DFT results

With r²SCAN, we obtain for ZrNbRh6 (space group P63/mmc, no. 194) an ε2 at 0.5 eV excluding the intraband (Drude) term of 103, an ε2 at 0.75 eV excluding the intraband (Drude) term of 68, an ε2 at 1 eV excluding the intraband (Drude) term of 47, an ε2 at 1.25 eV excluding the intraband (Drude) term of 33, an ε2 at 1.5 eV excluding the intraband (Drude) term of 29 and an ε2 at 2 eV excluding the intraband (Drude) term of 32. With a dielectric-dependent hybrid + spin-orbit coupling, we obtain for the K0.5Ag0.5Nb0.5Sb0.5O3/SrTiO3 heterojunction (substrate: KTaO3(001)) (remark: this method failed a lab check: barrier for electrons) a CBM of SrTiO3 relative to K0.5Ag0.5Nb0.5Sb0.5O3 of -0.473 eV. With r²SCAN, we obtain for Ti3InN (space group Cmcm, no. 63) an electric field gradient (EFG) Vzz at indium nuclei of 17.4 ×10²¹ V/m², an asymmetry parameter η of the In EFG tensor of 0.28, a modulus of the indium nuclear quadrupole coupling e²Qq/h of 325 MHz, a highest nuclear quadrupole resonance frequency of indium of 53.8 MHz, an electric field gradient (EFG) Vzz at nitrogen nuclei of 0.94 ×10²¹ V/m² and an asymmetry parameter η of the N EFG tensor of 0.15. With PBE0, we obtain for Si on N's site next to Ti on Si's site in β-Si3N4 (space group P63/m) a metastable E(0/-) - E_VBM of 4.41 eV and a metastable E(-/2-) - E_VBM of 4.40 eV. Calculations on YFeRh4Ga2 (space group P4/mmm, no. 123) with r²SCAN yield an ωp of 2.71 eV, a √⟨v_F²⟩ of 3.22 ×10⁵ m/s, a ρ0 × λ of 28.8 ×10⁻¹⁶ Ω m², a smallest principal plasma frequency of 2.55 eV, a Drude plasma energy (maximum over directions) of 3.02 eV and an electrical resistivity times electron mean free path (ρ·λ) for transport along the best axis of 18.9 ×10⁻¹⁶ Ω m². Calculations on Ba2NiAsN (space group P4/mmm, no. 123) with r²SCAN yield an optical dielectric constant (real part, 633 nm) of 4.6 and an imaginary permittivity ε″ at 633 nm of 3.6. With HSE, we obtain for hexagonal zinc indium sulfide (space group P-3m1, no. 164) (remark: or more) a HSE06-calculated hole mass mh along the highest-mass direction of 50 m_0. With HSE, we obtain for Tl2UI4Br2 (space group C2/m, no. 12) a max. abs. magnetic moment per U atom (within atomic spheres) of 1.95 μ_B. Measurements on Ga2O3 (C2/m) find a shear modulus of 88 GPa (β, Voigt average from measured single-crystal stiffnesses), a Young's modulus of 228 GPa (β, single crystal) and a Poisson's ratio of 0.295 (β, 298 K, Voigt average of measured single-crystal stiffnesses). Calculations on monoclinic gallium oxide with PBE0 yield a G_iso of 79.9 GPa, an orientation-averaged Young's modulus of 209 GPa, an isotropic Poisson's ratio of 0.309, a single-crystal elastic constant C11 of 247 GPa, a single-crystal elastic constant C12 of 128 GPa and a single-crystal elastic constant C13 of 135 GPa. With r²SCAN, we obtain for Ba2NiC2 (space group P-3m1, no. 164) a first-neighbor distance r(C–C) of 1.31 Å, a Ni–C nearest-neighbor distance of 1.81 Å and a Ba–C nearest-neighbor distance of 3.01 Å. Calculations on a (101)-oriented surface of Mg2GeSe4 (space group I-42m, no. 121) (15.7 Å film) with WC (remark: doubtful: it includes the strain energy of another functional's geometry) yield a surface formation energy of 0.30 J m⁻². Calculations on Cu2TlGaSe4 (space group I-42m, no. 121) with LDA yield a lowest optical phonon frequency at Γ (imaginary shown as negative) of 50.05 cm-1. Calculations on Na2(SH)I (space group P21/m, no. 11) with r²SCAN yield an electron effective mass m* along a direction tilted 2° from the reciprocal axis a* of 0.36 m_0 and a me* perpendicular to that axis of 0.31 m_0. Calculations on an amorphous solid of 28.7% BaO, 27.9% Bi2O3, 43.3% SiO2 by moles with r2SCAN+rVV10 (remark: a learned potential made the glass) yield a high-frequency relative permittivity (ε∞) of 3.70 and an εs of 16.4. Calculations on TiCuGaAl (space group Pmmm) with r²SCAN yield an ε2 at 0.5 eV excluding the intraband (Drude) term of 24, an ε2 at 0.75 eV excluding the intraband (Drude) term of 23, an ε2 at 1 eV excluding the intraband (Drude) term of 22, an ε2 at 1.25 eV excluding the intraband (Drude) term of 19, an ε2 at 1.5 eV excluding the intraband (Drude) term of 17 and an ε2 at 2 eV excluding the intraband (Drude) term of 17. Calculations on Pd9Al2Sb (space group P4/mmm) with r²SCAN yield a Bader volume averaged over Pd sites of 16.6 Å^3, a Bader volume averaged over Al sites of 7.5 Å^3 and a Bader volume averaged over Sb sites of 16.7 Å^3.